First-principles data

Task: estimate the r2SCAN+U result for TlFeCrF₆ (thallium iron chromium fluoride) (P4₂/mmc).
Answer: volume of the unit cell (18 atoms) 261.4 Å³

Q: What does SevenNet-l3i5 (machine-learned potential) give for intermetallic Au₂Ag₃ (R3̄m)?
A: The unit cell volume (hexagonal axes) is 270.4 Å³ and the number of formula units Z is 3.

Task: estimate the PET-OMAD-S (machine-learned potential) result for Ga₃Sb₂N (Cmc2₁).
Answer: unit cell volume 503.1 Å³, number of formula units Z 4 and volume per atom 20.96 Å³

Task: estimate the HSE06 result for AlGaV₂O₈ (aluminum gallium vanadium oxide) (Cm).
Answer: cell volume V 263.3 Å³, number of atoms in the cell 24 and volume per atom 10.97 Å³

Task: estimate the rVV10 result for Pb4AtI7 (Cm).
Answer: unit cell volume (Z = 2) 1035 Å³ and volume per atom 43.11 Å³

Task: estimate the PET-OMAD-S (machine-learned potential) result for Be₃Cd₂Zn₂S₇ (beryllium cadmium zinc sulfide) (R3m).
Answer: cell volume V (hexagonal axes, 42 atoms) 772.9 Å³

Task: estimate the r2SCAN result for Sc₇Mn₆Ge₈ (scandium manganese germanide) (I4/mmm).
Answer: unit cell volume (84 atoms) 1448 Å³

Task: estimate the r2SCAN result for Cd₃HgSb₄As₄ (R3m).
Answer: volume of the conventional unit cell (hexagonal axes) 922.1 Å³ and number of formula units Z 3

Q: What does MACE-MPA-0 (machine-learned potential) give for SiMoN₂ (R3̄m)?
A: The cell volume (hexagonal axes, 12 atoms) is 111.6 Å³.

Task: estimate the r2SCAN+rVV10 result for ordered ReSe₁.₅S₀.₅ (Imm2).
Answer: unit cell volume 463.0 Å³ and number of atoms in the cell 24

Q: What does LDA give for ordered K₀.₇₅Li₀.₂₅F (Pm3̄m)?
A: The unit cell volume is 126.8 Å³, the number of atoms in the cell is 8 and the volume per atom is 15.85 Å³.

Q: What does r2SCAN give for intermetallic La₂Hg₂Cd₁₂Zn₃ (C2/m)?
A: The unit cell volume is 820.8 Å³ and the number of atoms in the cell is 38.

Q: What does r2SCAN give for Cd3Zn3SeTe5 (P3m1)?
A: The cell volume V (Z = 1) is 370.1 Å³.

Q: What does CHGNet 0.3.0 (machine-learned potential) give for ilmenite-type nickel(II) titanate?
A: The volume of the conventional unit cell (hexagonal axes) is 311.3 Å³, the number of formula units Z is 6 and the volume per atom is 10.38 Å³.

Task: estimate the r2SCAN+rVV10 result for Sr2Te2S5 (P-1).
Answer: cell volume V 246.8 Å³ and number of atoms in the cell 9

Q: What does PBEsol give for TiSiO₄ (titanium orthosilicate) (Cmmm)?
A: The unit cell volume (12 atoms) is 108.7 Å³ and the volume per atom is 9.062 Å³.

Q: What does r2SCAN give for intermetallic Nb₂AuAl₃ (P6₃/mmc)?
A: The unit cell volume is 191.8 Å³, the number of formula units Z is 2 and the volume per atom is 15.98 Å³.

Q: What does PET-OMAD-S (machine-learned potential) give for InBN2 (P-4m2)?
A: The cell volume V (Z = 1) is 39.71 Å³.

Task: estimate the r2SCAN result for Y₅Sc₃Sb₆As₂ (R3̄m).
Answer: unit cell volume (hexagonal axes) 1300 Å³, number of atoms in the cell 48 and volume per atom 27.09 Å³

Task: estimate the PBE result for K₂Au₄CdS₄ (potassium gold cadmium sulfide) (Ibam).
Answer: unit-cell volume (Z = 4) 1146 Å³ and volume per atom 26.05 Å³

Task: estimate the r2SCAN result for intermetallic Ta₅Cu (C2/m).
Answer: cell volume V (12 atoms) 205.2 Å³

Q: What does PBEsol give for FeAs₄ (iron arsenide) (C2/m)?
A: The volume of the unit cell is 177.7 Å³ and the number of atoms in the cell is 10.

Q: What does r2SCAN give for spinel Y₂CdS₄ (Fd3̄m)?
A: The cell volume is 1424 Å³, the number of formula units Z is 8 and the volume per atom is 25.42 Å³.

Q: What does PBEsol give for CaCdBr₂ (calcium cadmium bromide) (R3̄m) (remark: doubtful: two programs disagree under PBEsol)?
A: The conventional cell volume (hexagonal axes, Z = 3) is 424.1 Å³ and the volume per atom is 35.34 Å³.